Simulation summary

formula	space group	theory	remark	result
MgNi3	P6_3/mmc, hexagonal	PBEsol+SOC	another spin order may be lower	total magnetic moment per formula unit 1.12 μB
Ba3Zn3N4	Pnna, orthorhombic	r²SCAN	-	net magnetic moment 0.00 μB per formula unit
ScInTe2	R-3m	r2SCANh	-	total spin moment per formula unit 0.00 μB
K2AgAu	Fm-3m	r2SCAN+rVV10	-	magnetic moment 0.00 μB per formula unit
Gd3AsO7	C222_1, orthorhombic	r²SCAN	another spin order may be lower	magnetic moment 21.00 μB per formula unit
MgTiTeO6	P312, trigonal	PBE0	-	total spin moment 0.00 μB per formula unit
TiFe40Zn7	Cm, monoclinic	r²SCAN	the magnetic order is undecided	total magnetic moment per formula unit 104.6 μB
Ti2Cu3	P4/nmm	PBE	-	total spin moment 0.00 μB/formula unit